| crystal | symmetry | system | functional | remark | result |
|---|---|---|---|---|---|
| alpha-PbO2-type MgF2 | - | free holes | HSE06 + spin-orbit coupling | The holes are so heavy that they may hop rather than move in bands, which the calculation assumes | maximum PF/τ at 300 K 18 ×10¹⁰ W/(m K² s); maximum PF/τ at 600 K 27 ×10¹⁰ W/(m K² s); maximum PF/τ at 900 K 29 ×10¹⁰ W/(m K² s) |
| half-Heusler LiInGe | - | n-type carriers | r²SCAN + spin-orbit coupling | The undoped crystal's own electrons and holes change the coefficient by 10 μV/K or more up to 10¹⁹ per cm³ at 600 K and up to 10²⁰ at 900 K, and the second set's often at heavier doping and lower temperature too. Those values hang on the gap, and on giving electrons and holes the same relaxation time. r2SCAN can close a real gap | maximum PF/τ at 300 K 24 ×10¹⁰ W/(m K² s); maximum PF/τ at 600 K 70 ×10¹⁰ W/(m K² s); maximum PF/τ at 900 K 130 ×10¹⁰ W/(m K² s) |
| BaCuBi | P6_3/mmc | n-type carriers | r²SCAN + spin-orbit coupling | The undoped crystal's own electrons and holes change the coefficient by 10 μV/K or more up to 10²⁰ per cm³ at 300 K, up to 10²¹ at 600 K and up to 10²¹ at 900 K, and the second set's often at heavier doping and lower temperature too. Those values hang on the overlap, and on giving electrons and holes the same relaxation time. r2SCAN can close a real gap | maximum PF/τ at 300 K 11 ×10¹⁰ W/(m K² s); maximum PF/τ at 600 K 32 ×10¹⁰ W/(m K² s); maximum PF/τ at 900 K 49 ×10¹⁰ W/(m K² s) |
| Ba3SrSn2 | Ibam | free holes | r²SCAN + spin-orbit coupling | The undoped crystal's own electrons and holes change the coefficient by 10 μV/K or more up to 10¹⁸ per cm³ at 300 K, up to 10¹⁹ at 600 K and up to 10²⁰ at 900 K, and the second set's often at heavier doping and lower temperature too. Those values hang on the gap, and on giving electrons and holes the same relaxation time. r2SCAN usually makes a gap too narrow | (PF/τ)_max (300 K, abs(S) ≥ 100 μV/K) 2.6 ×10¹⁰ W/(m K² s) |